Calculated properties

Within r2SCAN, VS2 (vanadium(IV) sulfide) in R-3m, no. 166 is found to have a width of the magnon spectrum of 397 meV.
Within r2SCAN, Sr2Sc2Sb2S in I4/mmm, no. 139 is found to have a width of the magnon spectrum of 195 meV.
Within r2SCAN, SrCr2P2 in I4/mmm, no. 139 is found to have a width of the magnon spectrum of 534 meV.
V3NiAu in I4mm, no. 107 was studied in r2SCAN (remark: The state that began with all its spins parallel has lost its moments, and lies 14 meV per spin above this order in r2SCAN, which is far less than parallel spins do in the model. So its spins don't follow the model, and none of these values can be relied on), where its width of the magnon spectrum equals 358 meV.